Simulation summary

PET-OMAD-S (machine-learned potential) run on α-CsCl (Pm-3m) finished: cell volume (2 atoms) = 67.09 Å³